[r2SCAN+rVV10] amorphous Ta₂O₅-BaO-TiO₂-Nb₂O₅ (27.9 mol% BaO, 25 mol% TiO₂ and 8.8 mol% Nb₂O₅, balance Ta₂O₅) (remark: a learned potential made the glass): vibrational contribution to the entropy at 300 K = 2.57 k_B per atom, E_ZPE = 68.7 meV/atom
[r2SCAN+rVV10] amorphous Al₂O₃-MgO-SiO₂ (25 mol% MgO and 8.3 mol% SiO₂, balance Al₂O₃) (remark: a learned potential made the glass): vibrational contribution to the entropy at 300 K = 1.62 k_B per atom, E_ZPE = 90.0 meV/atom
[r2SCAN meta-GGA] amorphous Fe₄₅B₂₉W₁₄Mn₁₂ (remark: a learned potential made the glass): vibrational contribution to the entropy at 300 K = 2.90 k_B per atom, E_ZPE = 52.9 meV/atom
[r2SCAN+rVV10] amorphous Si₀.₅₆B₀.₂₉Al₀.₁₅OxNy (N/(N+O) = 0.3) (remark: a learned potential made the glass; the cells have voids): vibrational contribution to the entropy at 300 K = 1.48 k_B per atom, E_ZPE = 112 meV/atom
[r2SCAN+rVV10] amorphous In₀.₅₄Sn₀.₃Zn₀.₁₆O₁.₅₇ (remark: a learned potential made the glass): vibrational contribution to the entropy at 300 K = 2.62 k_B per atom, E_ZPE = 62.5 meV/atom
[r2SCAN+rVV10] amorphous Se₄₂Sb₂₈S₂₀Ge₁₀ (remark: a learned potential made the glass): vibrational contribution to the entropy at 300 K = 4.91 k_B per atom, E_ZPE = 27.7 meV/atom
[r2SCAN+rVV10] amorphous Ta₂O₅-GeO₂-BaO (36.1 mol% GeO₂ and 13.5 mol% BaO, balance Ta₂O₅) (remark: a learned potential made the glass): vibrational contribution to the entropy at 300 K = 2.49 k_B per atom, E_ZPE = 71.8 meV/atom
[r2SCAN+rVV10] amorphous Ge₀.₂₅S₀.₇₅ (remark: a learned potential made the glass): vibrational contribution to the entropy at 300 K = 3.72 k_B per atom, E_ZPE = 43.5 meV/atom
[r2SCAN+rVV10] amorphous ZnO-In₂O₃-WO₃ (19.8 mol% In₂O₃ and 7.2 mol% WO₃, balance ZnO) (remark: a learned potential made the glass): vibrational contribution to the entropy at 300 K = 2.78 k_B per atom, E_ZPE = 59.7 meV/atom
[r2SCAN+rVV10] amorphous Se₅₇S₃₃Ge₁₀ (remark: a learned potential made the glass): vibrational contribution to the entropy at 300 K = 4.73 k_B per atom, E_ZPE = 31.9 meV/atom
[r2SCAN+rVV10] amorphous In₂O₃-GeO₂-SnO₂-ZnO (28.6 mol% GeO₂, 24.7 mol% SnO₂ and 16.9 mol% ZnO, balance In₂O₃) (remark: a learned potential made the glass): vibrational contribution to the entropy at 300 K = 2.51 k_B per atom, E_ZPE = 66.4 meV/atom
[r2SCAN+rVV10] amorphous As35Te65 (remark: a learned potential made the glass): vibrational contribution to the entropy at 300 K = 5.76 k_B per atom, E_ZPE = 19.8 meV/atom
[r2SCAN+rVV10] amorphous Zn₀.₅₆Sn₀.₄₄O₁.₄₄ (remark: a learned potential made the glass): vibrational contribution to the entropy at 300 K = 2.61 k_B per atom, E_ZPE = 63.2 meV/atom
[r2SCAN+rVV10] amorphous TiO₂-BaO (26 mol% BaO, balance TiO₂) (remark: a learned potential made the glass): vibrational contribution to the entropy at 300 K = 2.43 k_B per atom, E_ZPE = 68.9 meV/atom
[r2SCAN+rVV10] amorphous Ge22As14Se53Te11 (remark: a learned potential made the glass): vibrational contribution to the entropy at 300 K = 4.96 k_B per atom, E_ZPE = 27.0 meV/atom
[r2SCAN+rVV10] amorphous Si5Te50S45 (remark: a learned potential made the glass): vibrational contribution to the entropy at 300 K = 4.93 k_B per atom, E_ZPE = 30.3 meV/atom
[r2SCAN+rVV10] amorphous S₆₁Ge₃₉ (remark: a learned potential made the glass): vibrational contribution to the entropy at 300 K = 3.78 k_B per atom, E_ZPE = 40.3 meV/atom
[r2SCAN+rVV10] amorphous Al₂O₃-HfO₂ (43.9 mol% Al₂O₃, balance HfO₂) (remark: a learned potential made the glass): vibrational contribution to the entropy at 300 K = 1.94 k_B per atom, E_ZPE = 81.2 meV/atom
[r2SCAN+rVV10] amorphous SiO₂-ZrO₂-B₂O₃ (25.7 mol% ZrO₂ and 11.7 mol% B₂O₃, balance SiO₂) (remark: a learned potential made the glass): vibrational contribution to the entropy at 300 K = 1.85 k_B per atom, E_ZPE = 100 meV/atom
[r2SCAN+rVV10] amorphous Sn₀.₄₂In₀.₃₇Zn₀.₂₁O₁.₆₀₅ (remark: a learned potential made the glass): vibrational contribution to the entropy at 300 K = 2.57 k_B per atom, E_ZPE = 63.8 meV/atom
[r2SCAN+rVV10] C-B-Si glass (35 at.% B and 8 at.% Si, balance C, mass density 2.946 g cm⁻³) (remark: a learned potential made the glass; the glass is under strong stress): vibrational contribution to the entropy at 300 K = 0.750 k_B per atom, E_ZPE = 140 meV/atom
[r2SCAN+rVV10] amorphous HfO₂-Al₂O₃-SiO₂ (25.6 mol% SiO₂ and 16.3 mol% Al₂O₃, balance HfO₂) (remark: a learned potential made the glass): vibrational contribution to the entropy at 300 K = 2.08 k_B per atom, E_ZPE = 81.7 meV/atom
[r2SCAN+rVV10] amorphous Se₄₇Ge₃₁Sb₂₂ (remark: a learned potential made the glass): vibrational contribution to the entropy at 300 K = 5.05 k_B per atom, E_ZPE = 24.8 meV/atom
[r2SCAN+rVV10] an amorphous solid of 80.0% TeO2, 20.0% WO3 by moles (remark: a learned potential made the glass): vibrational contribution to the entropy at 300 K = 2.80 k_B per atom, E_ZPE = 64.8 meV/atom